{"compound": "Na2ZnPbSn4", "space_group": "P1", "system": "temperature: 600, bands: hse06, carriers: holes, doping: 19", "method": "strained cells' levels (r2SCAN, without spin-orbit coupling)", "hole deformation potential Ξ_h [eV]": 2.1}
{"compound": "Ag₂GeTe₃", "space_group": "Cmc2₁", "system": "temperature: 600, bands: hse06, carriers: holes, doping: 19", "method": "strained cells' levels (r2SCAN, without spin-orbit coupling)", "hole deformation potential Ξ_h [eV]": 3.0}
{"compound": "La3Cu3Bi2Sb2", "space_group": "I213", "system": "temperature: 300, bands: hse06, carriers: holes, doping: 19", "method": "strained cells' levels (r2SCAN, without spin-orbit coupling)", "hole deformation potential Ξ_h [eV]": 1.4}
{"compound": "Mg₄CdSb₁₀", "space_group": "I4₁", "system": "temperature: 600, bands: hse06, carriers: holes, doping: 19", "method": "strained cells' levels (r2SCAN, without spin-orbit coupling)", "hole deformation potential Ξ_h [eV]": 1.3}
{"compound": "Rb₄Zn₆Ga₄SnSb₁₂", "space_group": "I4̄3m", "system": "temperature: 600, bands: hse06, carriers: holes, doping: 19", "method": "strained cells' levels (r2SCAN, without spin-orbit coupling)", "hole deformation potential Ξ_h [eV]": 1.0}